| compound | functional | remark | electron barrier height [eV] | hole barrier height [eV] |
|---|---|---|---|---|
| tetragonal TiAl(101) deposited on orthorhombic Si2N2O(100) | r2SCAN+rVV10 with HSE06 band edges | this method failed a lab check: a barrier's change between two metals on one substrate | 3.55 | 3.10 |